{"formula": "Tb2SiCl2", "sg": "P-3m1, trigonal", "case": "point defect V_Tb, in the growth that favours it most", "xc": "r²SCAN+rVV10 with HSE06 band edges", "defect formation enthalpy with the Fermi energy at midgap [eV]": 3.68}